Computed values

LiBeN (P2$_1$/c, monoclinic), (100) face, against: water by r2SCAN+rVV10 → E$_{vac}$ − E$_{VBM}$ (semilocal DFT) 3.60 eV, CBM depth below vacuum (semi-local functional) 0.41 eV
MgZn$_2$N$_2$ (P-3m1, trigonal), (0001) face by r2SCAN+rVV10 → E$_{vac}$ − E$_{VBM}$ (semilocal DFT) 3.77 eV, CBM depth below vacuum (semi-local functional) 2.92 eV